Th2HfB6C3 in P6/mmm, #191 by r²SCAN -> volume of the conventional unit cell 135.5 Å³, number of atoms in the cell 12, volume per atom 11.29 Å³
Li2SnWSe6 in R3 by PET-OMat-S (machine-learned potential) -> volume of the conventional unit cell (hexagonal axes, Z = 3) 771.3 Å³
zinc blende BSb by optB86b-vdW -> volume of the conventional unit cell (8 atoms) 145.3 Å³, volume per atom 18.16 Å³
AgCu in Pm-3m, #221 by OFR2 -> volume of the conventional unit cell 28.16 Å³, number of formula units Z 1